First-principles data

When WAl (space group P4/nmm) is calculated with PET-OMAD-S (machine-learned potential), the conventional cell volume (4 atoms) is 60.72 Å³ and the volume per atom is 15.18 Å³.
We ran WC on Cu2ZnSnS4 (space group P-42m) and found that its unit cell volume is 158.6 Å³, its number of atoms in the cell is 8 and its volume per atom is 19.83 Å³.
We ran HSE on ScRhCd₄ (space group F4̄3m) and found that its cell volume (Z = 4) is 467.1 Å³.
We ran MACE-MPA-0 (machine-learned potential) on PbCd₄S₃Te₂ (space group I4/mmm) and found that its unit cell volume (Z = 2) is 517.9 Å³ and its volume per atom is 25.89 Å³.
When SiGe (space group P2₁) is calculated with r²SCAN, the unit cell volume is 234.0 Å³ and the number of atoms in the cell is 12.
We ran PET-MAD-S 1.6 (machine-learned potential) on PtAu₃Bi₂Sn₂ (space group P3m1) and found that its unit cell volume is 190.2 Å³, its number of formula units Z is 1 and its volume per atom is 23.77 Å³.
We ran LDA on Ti2PdNiZn2In2 (space group P-4m2) and found that its volume of the unit cell (8 atoms) is 118.6 Å³ and its volume per atom is 14.83 Å³.
We ran GGA-PBEsol on potassium hexafluoroiridate(IV) (space group P3̄m1) and found that its volume of the unit cell (Z = 1) is 132.5 Å³ and its volume per atom is 14.72 Å³.
We ran EAM (force field) on TaNi2 (space group Fd-3m) and found that its unit-cell volume (Z = 8) is 303.4 Å³.
When La₆Ga₁₁TaO₂₈ (space group C2) is calculated with r²SCAN, the volume of the conventional unit cell is 1208 Å³, the number of formula units Z is 2 and the volume per atom is 13.13 Å³.
We ran HISS on TiAlMoNi (space group Cmm2) and found that its cell volume V is 332.7 Å³ and its number of formula units Z is 6.
When Cs₂B₁₂Br₁₂ (space group R3̄) is calculated with r2SCAN+rVV10, the volume of the conventional unit cell (hexagonal axes, Z = 3) is 1856 Å³.